First-principles data

monoclinic Fe2TaTe3 (P21/m) by r²SCAN+rVV10 => per-axis rms displacement of Fe atoms from equilibrium at 298 K 0.095 Å, per-axis rms displacement of Ta atoms from equilibrium at 298 K 0.092 Å, per-axis rms displacement of Te atoms from equilibrium at 298 K 0.096 Å
cubic InAl3P4 (P-43m) by r²SCAN => per-axis rms displacement of In atoms from equilibrium at 298 K 0.089 Å, per-axis rms displacement of Al atoms from equilibrium at 298 K 0.086 Å, per-axis rms displacement of P atoms from equilibrium at 298 K 0.082 Å
monoclinic CeAsO4 (cerium(III) arsenate) (P21/c) by r²SCAN+U => per-axis rms displacement of Ce atoms from equilibrium at 298 K 0.078 Å, per-axis rms displacement of As atoms from equilibrium at 298 K 0.069 Å, per-axis rms displacement of O atoms from equilibrium at 298 K 0.101 Å
V5Si3 (I4/mcm) by r²SCAN => per-axis rms displacement of V atoms from equilibrium at 298 K 0.060 Å, per-axis rms displacement of Si atoms from equilibrium at 298 K 0.064 Å
triclinic Ba2CrN3 (P-1) by r²SCAN => per-axis rms displacement of Ba atoms from equilibrium at 298 K 0.095 Å, per-axis rms displacement of Cr atoms from equilibrium at 298 K 0.072 Å, per-axis rms displacement of N atoms from equilibrium at 298 K 0.100 Å
orthorhombic ZnVO3 (Cmcm) by r²SCAN+U => per-axis rms displacement of Zn atoms from equilibrium at 298 K 0.085 Å, per-axis rms displacement of V atoms from equilibrium at 298 K 0.076 Å, per-axis rms displacement of O atoms from equilibrium at 298 K 0.109 Å
monoclinic Au3SnP7 (P21/m) by r²SCAN => per-axis rms displacement of Au atoms from equilibrium at 298 K 0.100 Å, per-axis rms displacement of Sn atoms from equilibrium at 298 K 0.084 Å, per-axis rms displacement of P atoms from equilibrium at 298 K 0.078 Å
full-Heusler Fe2VAl by r²SCAN => per-axis rms displacement of Fe atoms from equilibrium at 298 K 0.051 Å, per-axis rms displacement of V atoms from equilibrium at 298 K 0.053 Å, per-axis rms displacement of Al atoms from equilibrium at 298 K 0.057 Å
trigonal Ba3MnNb2O9 (barium manganese niobate) (P-3m1) by r²SCAN+U => per-axis rms displacement of Ba atoms from equilibrium at 298 K 0.082 Å, per-axis rms displacement of Mn atoms from equilibrium at 298 K 0.072 Å, per-axis rms displacement of Nb atoms from equilibrium at 298 K 0.058 Å, per-axis rms displacement of O atoms from equilibrium at 298 K 0.092 Å
orthorhombic LiMgN (lithium magnesium nitride) (Pnma) by r²SCAN => per-axis rms displacement of Li atoms from equilibrium at 298 K 0.107 Å, per-axis rms displacement of Mg atoms from equilibrium at 298 K 0.072 Å, per-axis rms displacement of N atoms from equilibrium at 298 K 0.072 Å
vacancy-ordered double perovskite cesium hexaiodoplatinate by r²SCAN+rVV10 => per-axis rms displacement of Cs atoms from equilibrium at 298 K 0.173 Å, per-axis rms displacement of Pt atoms from equilibrium at 298 K 0.124 Å, per-axis rms displacement of I atoms from equilibrium at 298 K 0.164 Å
tetragonal HfVGe (P4/nmm) by r²SCAN => per-axis rms displacement of Hf atoms from equilibrium at 298 K 0.060 Å, per-axis rms displacement of V atoms from equilibrium at 298 K 0.065 Å, per-axis rms displacement of Ge atoms from equilibrium at 298 K 0.063 Å
tetragonal Ca4BiSbO (I4mm) by r²SCAN+rVV10 => per-axis rms displacement of Ca atoms from equilibrium at 298 K 0.101 Å, per-axis rms displacement of Bi atoms from equilibrium at 298 K 0.091 Å, per-axis rms displacement of Sb atoms from equilibrium at 298 K 0.091 Å, per-axis rms displacement of O atoms from equilibrium at 298 K 0.118 Å
orthorhombic SrSi6N8 (Imm2) by r²SCAN => per-axis rms displacement of Sr atoms from equilibrium at 298 K 0.111 Å, per-axis rms displacement of Si atoms from equilibrium at 298 K 0.054 Å, per-axis rms displacement of N atoms from equilibrium at 298 K 0.069 Å
cubic ZnAl2S4 (zinc thioaluminate) (Fd-3m) by r²SCAN => per-axis rms displacement of Zn atoms from equilibrium at 298 K 0.089 Å, per-axis rms displacement of Al atoms from equilibrium at 298 K 0.083 Å, per-axis rms displacement of S atoms from equilibrium at 298 K 0.076 Å
tetragonal LaYRu4P4 (P4/mmm) by r²SCAN => per-axis rms displacement of La atoms from equilibrium at 298 K 0.084 Å, per-axis rms displacement of Y atoms from equilibrium at 298 K 0.077 Å, per-axis rms displacement of Ru atoms from equilibrium at 298 K 0.064 Å, per-axis rms displacement of P atoms from equilibrium at 298 K 0.070 Å
AlSiP (P3m1) by r²SCAN => per-axis rms displacement of Al atoms from equilibrium at 298 K 0.084 Å, per-axis rms displacement of Si atoms from equilibrium at 298 K 0.078 Å, per-axis rms displacement of P atoms from equilibrium at 298 K 0.079 Å
monoclinic Ba3CrSn2O9 (C2/m) by r²SCAN+U => per-axis rms displacement of Ba atoms from equilibrium at 298 K 0.070 Å, per-axis rms displacement of Cr atoms from equilibrium at 298 K 0.057 Å, per-axis rms displacement of Sn atoms from equilibrium at 298 K 0.050 Å, per-axis rms displacement of O atoms from equilibrium at 298 K 0.082 Å
tetragonal Na3WO4Cl (P4/nmm) by r²SCAN => per-axis rms displacement of Na atoms from equilibrium at 298 K 0.125 Å, per-axis rms displacement of W atoms from equilibrium at 298 K 0.090 Å, per-axis rms displacement of O atoms from equilibrium at 298 K 0.125 Å, per-axis rms displacement of Cl atoms from equilibrium at 298 K 0.121 Å
Cu2Cr3SnS8 (R-3m) by r²SCAN => per-axis rms displacement of Cu atoms from equilibrium at 298 K 0.096 Å, per-axis rms displacement of Cr atoms from equilibrium at 298 K 0.077 Å, per-axis rms displacement of Sn atoms from equilibrium at 298 K 0.084 Å, per-axis rms displacement of S atoms from equilibrium at 298 K 0.080 Å
tetragonal PtScTaO6 (P42nm) by r²SCAN => per-axis rms displacement of Pt atoms from equilibrium at 298 K 0.047 Å, per-axis rms displacement of Sc atoms from equilibrium at 298 K 0.067 Å, per-axis rms displacement of Ta atoms from equilibrium at 298 K 0.056 Å, per-axis rms displacement of O atoms from equilibrium at 298 K 0.074 Å
rhombohedral K4ZnP2 (R-3m) by r²SCAN+rVV10 => per-axis rms displacement of K atoms from equilibrium at 298 K 0.174 Å, per-axis rms displacement of Zn atoms from equilibrium at 298 K 0.136 Å, per-axis rms displacement of P atoms from equilibrium at 298 K 0.147 Å
Ca2P2O7·2H2O (P-1) by r²SCAN => per-axis rms displacement of Ca atoms from equilibrium at 298 K 0.092 Å, per-axis rms displacement of H atoms from equilibrium at 298 K 0.168 Å, per-axis rms displacement of P atoms from equilibrium at 298 K 0.080 Å, per-axis rms displacement of O atoms from equilibrium at 298 K 0.108 Å
KGd2CuSe4 (Cmcm) by r²SCAN+rVV10 => per-axis rms displacement of K atoms from equilibrium at 298 K 0.137 Å, per-axis rms displacement of Gd atoms from equilibrium at 298 K 0.091 Å, per-axis rms displacement of Cu atoms from equilibrium at 298 K 0.119 Å, per-axis rms displacement of Se atoms from equilibrium at 298 K 0.099 Å